Simulation summary

Calculations on Ce1 Co9 Ge4 (I4/mcm, #140) with r2SCAN+SOC yield a spin magnetization of 0.88 T.
Calculations on Mn1 Ni5 Sb1 (P4/mmm, #123) with r2SCAN+SOC yield a spin magnetization of 0.70 T.
With r2SCAN+SOC, we obtain for TaMnCoIr (Pmmm) a spin magnetization of 1.16 T.
With r2SCAN+SOC, we obtain for Mn1 Rh3 Ti2 (Cmmm, #65) a spin magnetization of 0.60 T.
With r2SCAN+SOC, we obtain for Al1 Fe2 Si1 (P4/mmm, #123) a spin magnetization of 0.10 T.
Calculations on Co15 V2 Y2 (R-3m, #166) with r2SCAN+SOC yield a spin magnetization of 1.08 T.
With r2SCAN+SOC, we obtain for CsMnZrSe3 (Cmcm) a spin magnetization of 0.28 T.
With r2SCAN+SOC, we obtain for Co3Pt5 (P4/mmm) a spin magnetization of 0.84 T.
Calculations on Co1 Ni2 (C2/m, #12) with r2SCAN+SOC yield a spin magnetization of 1.19 T.
With r2SCAN+SOC, we obtain for Cr2CoNi9 (P4/mmm) a spin magnetization of 1.12 T.
With r2SCAN+SOC, we obtain for Y3MnNi8 (R3m) a spin magnetization of 0.37 T.
With r2SCAN+SOC, we obtain for Mo1 Nb1 Ni14 (P4/mmm, #123) a spin magnetization of 0.26 T.
With r2SCAN+SOC, we obtain for Co5 Pt1 S8 (F-43m, #216) a spin magnetization of 0.06 T.
Calculations on Co1 Ir2 (Cm, #8) with r2SCAN+SOC yield a spin magnetization of 0.81 T.
With r2SCAN+SOC, we obtain for Co1 Mn1 P6 (C2/m, #12) a spin magnetization of 0.19 T.
With r2SCAN+SOC, we obtain for FeCo2Ni (P4/mmm) a spin magnetization of 1.88 T.
With r2SCAN+SOC, we obtain for Co3 Y1 Zn2 (P6/mmm, #191) a spin magnetization of 0.55 T.
With r2SCAN+SOC, we obtain for Cr1 Ni1 Pd4 (C2/m, #12) a spin magnetization of 0.18 T.
With r2SCAN+SOC, we obtain for Fe1 In2 Pt9 (P4/mmm, #123) a spin magnetization of 0.33 T.
Calculations on YCr2Fe10 (Immm) with r2SCAN+SOC yield a spin magnetization of 1.58 T. In the lab, YCr2Fe10 (ThMn12 type, I4/mmm) shows a saturation moment per atom of 1.15 μB (293 K).
Calculations on Co2 Ir1 Ni1 Se8 (P2/m, #10) with r2SCAN+SOC yield a spin magnetization of 0.06 T.
Calculations on Mn2Ni3Ga (P-3m1) with r2SCAN+SOC yield a spin magnetization of 1.53 T.
Calculations on Fe5 Rh1 Ta6 (Immm, #71) with r2SCAN+SOC yield a spin magnetization of 0.42 T.
Calculations on Fe2Ni9Pd (P4/mmm) with r2SCAN+SOC yield a spin magnetization of 1.11 T.